Formula; Space group; Theory; Result
CsRb2ZnH5; I4/mcm; r2SCAN; "mean Bader basin volume (Cs) 38.5 Å³; mean Bader basin volume (Rb) 29.2 Å³; mean Bader basin volume (Zn) 17.5 Å³; mean Bader basin volume (H) 14.6 Å³"
Y2FeS5; P2_1/c; HSE06+D3; magnetic moment 0.00 μB/atom